SrGaGe in P6₃/mmc, hexagonal by r2SCAN, intrinsic part, bands filled at 300 K (remark: two meshes differ by 13) → spin Hall conductivity in r2SCAN with the spin along its own flow 22 ħ/e S/cm